First-principles data

According to HSE06 + spin-orbit coupling, electron carriers in Ta2La3N5Se2 (space group I4/mmm) has a maximum power factor per unit relaxation time (PF/τ) for Seebeck magnitudes ≥ 100 μV/K at 900 K of 12 ×10¹⁰ W/(m K² s).